Computed values

Compound & Symmetry & Case & Functional & Remark & Result \\
\hline
K2YInO4 & No. 10 & - & SevenNet-0 (machine-learned potential) & - & frequency of the lowest Γ-point optical mode (negative values denote imaginary frequencies) 98.28 cm⁻¹ \\
Na2YGaS4 & I-4 & - & PET-OMAD-S (machine-learned potential) & doubtful: it relaxed to a cell whose proportions differ from the given one's by over 8% & frequency of the lowest Γ-point optical mode (negative values denote imaginary frequencies) 80.55 cm⁻¹ \\
SrMg2P2 & P-3m1 & +2.4% uniaxial strain along [0001] & DFT-PBEsol & - & frequency of the lowest Γ-point optical mode (negative values denote imaginary frequencies) 121.6 cm⁻¹; isotropic average of the lattice thermal conductivity tensor at 300 K 5.946 W m⁻¹ K⁻¹; 300 K lattice thermal conductivity (LTC) transverse to the c axis 6.430 W m⁻¹ K⁻¹; c-axis κ_lat at 300 K 4.979 W m⁻¹ K⁻¹; average lattice thermal conductivity of the isotopically pure crystal at 300 K 6.023 W m⁻¹ K⁻¹ \\
RbYRuH6 & No. 216 & - & N12 & - & frequency of the lowest Γ-point optical mode (negative values denote imaginary frequencies) 60.90 cm⁻¹; average high-frequency dielectric constant 5.369; polarization-averaged long-wavelength refractive index 2.317; extraordinary minus ordinary refractive index 0.000 \\
BaTiAs2 & P63/mmc & - & hybrid DFT (HSE06) & - & frequency of the lowest Γ-point optical mode (negative values denote imaginary frequencies) 66.54 cm⁻¹ \\
Mn4Pd3Ni & No. 123 & - & PET-OMat-S (machine-learned potential) & - & frequency of the lowest Γ-point optical mode (negative values denote imaginary frequencies) 70.19 cm⁻¹ \\
HfNbRuZn & I4/mmm & +2.25% shear strain between [001] and [110] & DFT-PBEsol & - & frequency of the lowest Γ-point optical mode (negative values denote imaginary frequencies) 95.76 cm⁻¹ \\
orthorhombic silicon disulfide & - & uniaxial strain ε = +1.5% along [100] & optPBE-vdW & - & frequency of the lowest Γ-point optical mode (negative values denote imaginary frequencies) 74.38 cm⁻¹ \\
CaPtSiGe2 & No. 107 & +2.4% equibiaxial strain in (110) & hybrid DFT (HSE06) & - & frequency of the lowest Γ-point optical mode (negative values denote imaginary frequencies) 97.62 cm⁻¹ \\
La2CaSnO6 & No. 148 & - & PET-OMAD-S (machine-learned potential) & - & frequency of the lowest Γ-point optical mode (negative values denote imaginary frequencies) 44.98 cm⁻¹ \\
In4PNSb2 & No. 38 & - & DFT-PBEsol & - & frequency of the lowest Γ-point optical mode (negative values denote imaginary frequencies) 30.82 cm⁻¹ \\
Cd2Be2S3Se & No. 160 & - & DFT-PBEsol & - & frequency of the lowest Γ-point optical mode (negative values denote imaginary frequencies) 33.10 cm⁻¹; average high-frequency dielectric constant 6.142; polarization-averaged long-wavelength refractive index 2.478; extraordinary minus ordinary refractive index 0.096 \\
ScPd4ZnGa2 & P4/mmm & - & MACE-MPA-0 (machine-learned potential) & doubtful: it relaxed to a cell whose proportions differ from the given one's by over 8% & frequency of the lowest Γ-point optical mode (negative values denote imaginary frequencies) 77.24 cm⁻¹ \\
Mn3Pb & No. 194 & - & hybrid DFT (HSE06) & - & frequency of the lowest Γ-point optical mode (negative values denote imaginary frequencies) 66.23 cm⁻¹ \\
indium tantalate & No. 12 & +1.5% strain along [010], no Poisson relaxation & DFT-PBEsol & - & frequency of the lowest Γ-point optical mode (negative values denote imaginary frequencies) 59.57 cm⁻¹; average high-frequency dielectric constant 4.296; polarization-averaged long-wavelength refractive index 2.073 \\
Li4Cl3Br & No. 221 & +2.4% (001) biaxial strain, out-of-plane dimension fixed & WC & - & frequency of the lowest Γ-point optical mode (negative values denote imaginary frequencies) 87.03 cm⁻¹ \\
TaRh & No. 123 & - & DFT-PBEsol & - & frequency of the lowest Γ-point optical mode (negative values denote imaginary frequencies) 139.9 cm⁻¹; phonon resistivity ρph perpendicular to c at T = 300 K 13.07 μΩ-cm; phonon resistivity ρph parallel to c at T = 300 K 11.54 μΩ-cm; dimensionless electron–phonon coupling λel-ph 0.640; conduction-electron mean free path at 300 K 6.193 nm \\
Pd5Pt & No. 123 & constrained to the Pd5Ni lattice & EAM (force field) & - & frequency of the lowest Γ-point optical mode (negative values denote imaginary frequencies) 70.48 cm⁻¹ \\
La3YS6 & No. 156 & - & MACE-MPA-0 (machine-learned potential) & - & frequency of the lowest Γ-point optical mode (negative values denote imaginary frequencies) 47.26 cm⁻¹ \\
iron digermanide & No. 140 & +2.4% equibiaxial strain in (110) & SevenNet-0 (machine-learned potential) & - & frequency of the lowest Γ-point optical mode (negative values denote imaginary frequencies) -43.12 cm⁻¹ \\
BaSnS2 & No. 6 & - & DFT (r2SCAN) & - & frequency of the lowest Γ-point optical mode (negative values denote imaginary frequencies) 65.63 cm⁻¹ \\
CuInPbTe3Se & P1 & on the lattice of CuInSnTe3Se & PET-OMAD-S (machine-learned potential) & - & frequency of the lowest Γ-point optical mode (negative values denote imaginary frequencies) 36.71 cm⁻¹ \\
Sc3Hf2ZrN6 & C2/m & - & PET-OMat-S (machine-learned potential) & - & frequency of the lowest Γ-point optical mode (negative values denote imaginary frequencies) 134.6 cm⁻¹ \\
YZrBi & No. 139 & - & DFT-PBEsol & - & frequency of the lowest Γ-point optical mode (negative values denote imaginary frequencies) 62.86 cm⁻¹ \\